| Formula | Symmetry | Case | Functional | Strain perpendicular to the (0001) plane [%] |
|---|---|---|---|---|
| ZnAlPSe | R3m | +2.4% isotropic strain within the (0001) plane | r2SCAN | -1.269 |